According to AMSET (on HSE06's bands), LaYCS [#160] (wavelength: 850, thickness: 600, diameter: 5, bias: 1.2, gap: HSE06, bands: hse06) has a photodiode electron mobility μn of 188.8 cm²/(V s) and a μh (photodiode) of 45.9 cm²/(V s). At the AMSET (on r2SCAN's bands) level, BaGe2PN5 [#19] (wavelength: 248, thickness: 2000, diameter: 50, bias: 3, gap: HSE06, bands: semilocal, shift: 0.44) (remark: with an input set by hand) shows a photodiode electron mobility μn of 92.1 cm²/(V s) and a μh (photodiode) of 10.3 cm²/(V s).